Calculated properties

ZnP4 in P41212; r2SCAN meta-GGA; formation energy: -0.15 eV/atom
AsBrF6Rb2 in C2/m, monoclinic; r2SCAN meta-GGA; formation energy: -2.50 eV/atom
Se4Sn3 in Pbam, orthorhombic; r2SCAN meta-GGA; formation energy: -0.42 eV/atom
Ca3LiO6Os in R-3c, rhombohedral; r2SCAN+D4; formation energy: -2.55 eV/atom
CoGe2O7Sr2 in P-421m, tetragonal; r2SCAN+U; formation energy: -2.39 eV/atom
Au2InPr in Fm-3m, cubic; r2SCAN meta-GGA; formation energy: -0.75 eV/atom
hexagonal Na3Sb; HSE06 hybrid DFT; formation energy: -0.51 eV/atom [experimental value: formation enthalpy = -219.5 kJ/mol, or -0.5687 eV/atom (298 K)]
ordered Cs0.5Rb0.5CdSb0.5As0.5 in Amm2, orthorhombic; r2SCAN+SOC (remark: doubtful: it includes the strain energy of another functional's geometry); formation energy: -0.53 eV/atom
Rb2Cu2SeS in Amm2; r2SCAN+rVV10; formation energy: -0.82 eV/atom
Mg3Ru2Y4 in P2/m, monoclinic; r2SCAN meta-GGA; formation energy: -0.20 eV/atom
HfO6Sc2Zn in R3, rhombohedral; r2SCAN meta-GGA; formation energy: -3.33 eV/atom
Ti3MoAl2 in P-3m1; HSE06 hybrid DFT (remark: doubtful: it includes the strain energy of another functional's geometry); formation energy: -0.44 eV/atom
CrNa4Rh3S8 in R-3m, rhombohedral; r2SCAN meta-GGA; formation energy: -1.01 eV/atom
Au4LaSn6 in I-42m, tetragonal; r2SCAN meta-GGA; formation energy: -0.27 eV/atom
Na2ZnSn2S6 in Fdd2; PBE0; formation energy: -0.82 eV/atom
AcKTe4 in P4/nbm, tetragonal; r2SCAN+rVV10; formation energy: -1.19 eV/atom
Zn2Pb2Bi3As in C2; WC (remark: doubtful: it includes the strain energy of another functional's geometry); formation energy: 0.14 eV/atom
AsBaFFe in P4/nmm, tetragonal; r2SCAN meta-GGA; formation energy: -2.01 eV/atom
CoFe2O4 in Imma, orthorhombic; HSEsol; formation energy: -1.74 eV/atom [experimental value: CoFe2O4 (Fd-3m): formation enthalpy = -1087.8 kJ/mol]
CuF6Hf in Fm-3m, cubic; r2SCAN meta-GGA; formation energy: -3.19 eV/atom
kosmochlor (CrNaO6Si2); rVV10; formation energy: -2.61 eV/atom
C18H38N4O7 in C2, monoclinic; r2SCAN+rVV10; formation energy: -0.40 eV/atom
LiNb2O8Ta in Cm, monoclinic; SCAN+rVV10; formation energy: -2.93 eV/atom
ordered InSeTe0.5S0.5 in Cm, monoclinic, (1,1) superlattice; PET-MAD-S 1.6 (machine-learned potential); formation energy: -0.47 eV/atom